First-principles data

According to PET-OMat-S (machine-learned potential), Cs2BaMnBr6 [P-3m1, #164] (remark: without LO-TO splitting) has a top zone-centre optical mode of 166 1/cm.

According to r2SCAN + SOC, ordered Ga0.25Al1.75O3 [R-3, #148] has a r2SCAN band gap with spin-orbit coupling of 6.36 eV.

At the TASK level, GaAl3As2PSb [Pm] shows an orientationally averaged effective hole mass (harmonic average) of 0.277 m0.

At the PET-OMat-S (machine-learned potential) level, CrBO4 [I-4, #82] shows a C44 of 27.33 GPa, a Voigt-Reuss-Hill Poisson ratio ν_VRH of 0.172, an aggregate compressional wave velocity VP of 5.103 km/s, a speed of sound (shear waves, polycrystal) of 3.210 km/s and a Debye temperature ΘD from the average sound velocity of 445.1 K.

According to HSE06, a neutral missing Ba atom (next to 9 Ba, 2 In and 2 Mg) in Ba6Mg2In [Fmmm, #69] (vs. pure elements, 27 atoms/cell) (remark: doubtful: it includes the strain energy of another functional's geometry) has a defect formation enthalpy ΔHf of 1.55 eV.

At the HSE06 + SOC level, free carriers (electrons) in Sc2SiO4(CO3) [P-1, #2] shows a highest power factor normalised by the relaxation time at room temperature of 11 ×10¹⁰ W/(m K² s), a highest power factor normalised by the relaxation time at 600 K of 14 ×10¹⁰ W/(m K² s) and a highest power factor normalised by the relaxation time at 900 K of 14 ×10¹⁰ W/(m K² s).

According to r2SCAN+rVV10, I4/mmm Ba2PbO4(001) grown on Pm-3m BaSnO3(100) has a work of separation of 2.92 J/m2, a d_min (film–substrate) of 2.05 Å and an interfacial dipole of -2.06 eV.

According to r²SCAN, LaVON2 [P1, #1] has an energy spacing of the two uppermost valence bands of 0.21 eV.

At the HSE06+D3 level, InTe [P-3m1, #164] shows a wavenumber of the lowest-lying optical phonon at the Brillouin zone centre (negative if imaginary) of 32.70 1/cm.

According to r²SCAN, the BeTe(110)–WC interface has a specific interfacial energy of 2.57 J/m2.

At the r2SCAN+U and HSE06 level, SrNi3(CO3)4 [R32, #155] shows an elastic constant C11 of 231 GPa, an elastic constant C12 of 127 GPa, an elastic constant C13 of 80.9 GPa, an elastic constant C33 of 136 GPa, an elastic constant C44 of 39.1 GPa and an elastic constant C14 of 22.8 GPa.

According to r²SCAN, NbGa2 [I4_1/amd, #141] has a reflectance at 450 nm of 41 %, a reflectance at 550 nm of 51 %, a reflectance at 633 nm of 55 % and a reflectance at 650 nm of 57 %.